Simulation summary

tetragonal RaLa2CoS5 (space group I4/mcm, No. 140) / r²SCAN / average electron effective mass 3.70 m₀
monoclinic Rb2Cd3Cl8 (space group C2/m, No. 12) / r²SCAN+rVV10 / average electron effective mass 0.47 m₀
wurtzite-kesterite Ag2ZnSiS4, +1.5% strain along [001], no Poisson relaxation / r²SCAN / average electron effective mass 0.22 m₀
tetragonal K3Re2OBr10 (space group I422, No. 97) / r²SCAN+rVV10 / average electron effective mass 12.00 m₀
monoclinic barium zirconium sulfide (space group Cc, No. 9) / r²SCAN+rVV10 / average electron effective mass 0.34 m₀
monoclinic PbGa2Br8 (space group C2/m, No. 12) / r²SCAN+rVV10 / average electron effective mass 0.82 m₀
monoclinic Cs3YSc2Se6 (space group C2/m, No. 12) / r²SCAN+rVV10 / average electron effective mass 0.56 m₀
Mn3WO6 (space group R-3), -1% uniaxial strain along [11-20] / TASK (remark: not the ground state; doubtful) / average electron effective mass 1.16 m₀
cubic Li6PO5Br (space group F-43m, No. 216), (001)-plane biaxial strain: +1.5%, cell clamped out of plane / r²SCAN / average electron effective mass 0.56 m₀
orthorhombic Na2POF5 (space group Imm2, No. 44) / GGA-PBEsol / average electron effective mass 0.61 m₀
orthorhombic Li4SnO4 (space group Cmcm, No. 63) / r²SCAN / average electron effective mass 0.55 m₀
monoclinic Ca2CeZrN4 (space group P2/m, No. 10) / r²SCAN / average electron effective mass 0.53 m₀
tetragonal AlB2N2P (space group I-4m2, No. 119) / DFT-LDA / average electron effective mass 0.34 m₀
monoclinic C7H5P (space group Pc, No. 7), at the lattice parameters of C7H5As / optB88-vdW / average electron effective mass 2.66 m₀
tetragonal Fr3AmF8 (space group I4/mmm, No. 139) / r²SCAN / average electron effective mass 22.00 m₀
orthorhombic carbon dioxide (space group Pbcn, No. 60), pressurized to 1 GPa / r²SCAN+D4 / average electron effective mass 0.71 m₀
CaSrNF (space group R3m) / r²SCAN / average electron effective mass 0.38 m₀
RbCuPtCl6 (space group P312) / r²SCAN+rVV10 / average electron effective mass 7.00 m₀
orthorhombic LiBaGaO3 (space group Cmcm, No. 63) / r²SCAN / average electron effective mass 0.56 m₀
orthorhombic Rb2HfSe3 (space group Cmcm, No. 63) / r²SCAN+rVV10 / average electron effective mass 0.61 m₀
NaAgPuBr6 (space group P-31c) / r²SCAN+rVV10 / average electron effective mass 9.50 m₀
tetragonal xenon difluoride (space group I4/mmm, No. 139) / DFT-LDA / average electron effective mass 1.06 m₀
Tl2MnSnF6 (space group R-3) / r²SCAN+U / average electron effective mass 0.95 m₀
monoclinic RbAgScCl5 (space group C2/c, No. 15) / r²SCAN+rVV10 / average electron effective mass 1.70 m₀
Pm3OSF5 (space group Pm) / r²SCAN / average electron effective mass 0.69 m₀
orthorhombic MnGeO2 (space group Cmc2_1, No. 36), ε_biax = -2% in the (010) plane / rev-vdW-DF2 / average electron effective mass 0.48 m₀
triclinic C20H14ClNO3 (space group P-1, No. 2) / r²SCAN+rVV10 / average electron effective mass 23.00 m₀
tetragonal NaZn2AlSe4 (space group I-42m, No. 121) / r²SCAN+rVV10 / average electron effective mass 0.18 m₀
monoclinic GaAl4BP6 (space group Cm, No. 8) / MS0 / average electron effective mass 0.39 m₀
hexagonal zinc metatitanate / revTPSS (remark: doubtful) / average electron effective mass 2.96 m₀
BeZnS2 (space group Pmn21) / r²SCAN / average electron effective mass 0.40 m₀
monoclinic Ba2RuOF6 (space group Cc, No. 9) / r²SCAN / average electron effective mass 0.17 m₀